Simulation summary

## Sc2Ta4Sn3C3 in No. 15
r²SCAN results
distance to the convex hull: 60 meV per atom
E_coh: 6.63 eV per atom
total density of states (TDOS) at EF: 0.41 per eV per atom
bare Sommerfeld coefficient: 11.6 mJ/(mol K²)
ρ: 10.35 g cm⁻³
formation energy with SOC: -0.592 eV per atom

## InTiIrO5 in P-1
PET-MAD, harmonic, on a structure that the potential relaxed and DFT didn't results
ω_upper/ω_lower of the lowest phonon gap (MLIP, 1 if none): 1.03
zero-point vibrational energy (ZPVE) from a machine-learning interatomic potential: 68.1 meV per atom
vibrational contribution to the entropy at T = 298 K (ML potential): 151.2 J/(mol K)